First-principles data

We ran r2SCAN on Sr5V6O18 in C2/m and found that its ΔEf is -2.9 eV atom⁻¹.

When an Y0.9Hf0.1O1.13N0.28 gate dielectric on GaN is calculated with r2SCAN with hybrid band edges (remark: a learned potential made the glass; this method failed a lab check: barrier for electrons), the conduction-band offset ΔEc (Y0.9Hf0.1O1.13N0.28 minus GaN) is 1.189 eV.

We ran r2SCAN on Au2SbP2 in C2/m and found that its distance between nearest phosphorus atoms is 2.20 Å, its nearest-neighbour Au–P distance is 2.36 Å and its nearest-neighbour Sb–P distance is 2.60 Å.

When HfZr2Pt4Sb4 in I-42m is calculated with r2SCAN (remark: signs depend on the cell's orientation), the e14 coefficient is 0.04 C m⁻² and the e36 coefficient is 0.06 C m⁻².